First-principles data

CdZn₂Se₃ (P3m1, trigonal), P = 1.5 GPa by PBEsol -> softest optical mode frequency at q = 0 (negative if unstable) 34.07 1/cm
CoPdNi4 (Cmmm), +0.75% biaxial strain in the (001) plane by PBEsol -> softest optical mode frequency at q = 0 (negative if unstable) 150.6 1/cm
Mo₂O₃ (R3̄c, rhombohedral), uniaxial [112̄0] strain of +1.5%, laterally clamped by PET-MAD-S 1.6 (machine-learned potential) -> softest optical mode frequency at q = 0 (negative if unstable) 194.5 1/cm
Cd₃Zn₂Se₂Te₃ (R3m, rhombohedral), +0.75% (0001) biaxial strain by PBEsol -> softest optical mode frequency at q = 0 (negative if unstable) 23.83 1/cm
SiSH₂ (Cm, monoclinic) by r²SCAN+rVV10 -> softest optical mode frequency at q = 0 (negative if unstable) -44.89 1/cm
ScMoSnN (P6₃mc, hexagonal) by MACE-MPA-0 (machine-learned potential) -> softest optical mode frequency at q = 0 (negative if unstable) 53.63 1/cm
Hg₃MgSe₂Te₂ (R3m, rhombohedral) by PET-MAD-S 1.6 (machine-learned potential) -> softest optical mode frequency at q = 0 (negative if unstable) 17.04 1/cm
Ag₂ZnSiO₄ (Pc, monoclinic) by PET-MAD-S 1.6 (machine-learned potential) -> softest optical mode frequency at q = 0 (negative if unstable) 43.87 1/cm